Simulation summary

Task: estimate the r²SCAN+U result for rhombohedral BiMn₂ScO₆ (R3, rhombohedral).
Answer: N_V (300 K) 5.9e+19 cm⁻³, E(VB) − E(VB−1) in the spin channel of the valence-band maximum 0.25 eV and depth of the opposite-spin valence-band top below the VBM 0.93 eV

Task: estimate the r²SCAN+U result for rhombohedral Na₂CaMnF₆ (R3, rhombohedral).
Answer: N_V (300 K) 2.8e+21 cm⁻³ and E(VB) − E(VB−1) in the spin channel of the valence-band maximum 0.00 eV

Task: estimate the DFT-r2SCAN result for monoclinic PaMo₂O₈ (Cm, monoclinic).
Answer: N_V (300 K) 8.3e+20 cm⁻³, E(VB) − E(VB−1) in the spin channel of the valence-band maximum 2.86 eV and depth of the opposite-spin valence-band top below the VBM 2.88 eV

Task: estimate the r²SCAN+rVV10 result for RbBiCuCl6 (C2).
Answer: N_V (300 K) 4.7e+20 cm⁻³, E(VB) − E(VB−1) in the spin channel of the valence-band maximum 0.01 eV and depth of the opposite-spin valence-band top below the VBM 0.04 eV

Task: estimate the DFT-r2SCAN result for rhombohedral Gd₆TcO₁₂ (R3̄, rhombohedral).
Answer: N_V (300 K) 1e+21 cm⁻³, E(VB) − E(VB−1) in the spin channel of the valence-band maximum 0.84 eV and depth of the opposite-spin valence-band top below the VBM 0.92 eV

Task: estimate the DFT-r2SCAN result for GdAgP4O12 (P21/c).
Answer: N_V (300 K) 2.1e+21 cm⁻³, E(VB) − E(VB−1) in the spin channel of the valence-band maximum 0.00 eV and depth of the opposite-spin valence-band top below the VBM 0.00 eV

Task: estimate the r²SCAN+U+rVV10 result for monoclinic KPbTiCl₆ (Cc, monoclinic).
Answer: N_V (300 K) 8e+20 cm⁻³, E(VB) − E(VB−1) in the spin channel of the valence-band maximum 0.00 eV and depth of the opposite-spin valence-band top below the VBM 1.48 eV

Q: What does r²SCAN+U give for orthorhombic CrAm₂SbO₇ (Imma, orthorhombic)?
A: The N_V (300 K) is 1e+20 cm⁻³, the E(VB) − E(VB−1) in the spin channel of the valence-band maximum is 0.10 eV and the depth of the opposite-spin valence-band top below the VBM is 0.91 eV.

Task: estimate the r²SCAN+U+rVV10 result for rhombohedral K₃Tl₃VBr₈ (R3̄m, rhombohedral).
Answer: N_V (300 K) 5.1e+20 cm⁻³, E(VB) − E(VB−1) in the spin channel of the valence-band maximum 0.00 eV and depth of the opposite-spin valence-band top below the VBM 0.94 eV

Q: What does r²SCAN+U+rVV10 give for tetragonal Cs₂CuMnCl₆ (P4/nmm, tetragonal)?
A: The N_V (300 K) is 4.1e+19 cm⁻³, the E(VB) − E(VB−1) in the spin channel of the valence-band maximum is 0.42 eV and the depth of the opposite-spin valence-band top below the VBM is 0.76 eV.

Q: What does DFT-r2SCAN give for monoclinic BaVS₃ (Cc, monoclinic)?
A: The N_V (300 K) is 1.9e+20 cm⁻³, the E(VB) − E(VB−1) in the spin channel of the valence-band maximum is 0.00 eV and the depth of the opposite-spin valence-band top below the VBM is 0.77 eV.

Q: What does r²SCAN+U give for monoclinic GeVF₅ (C2/c, monoclinic)?
A: The N_V (300 K) is 3.7e+20 cm⁻³, the E(VB) − E(VB−1) in the spin channel of the valence-band maximum is 0.03 eV and the depth of the opposite-spin valence-band top below the VBM is 1.14 eV.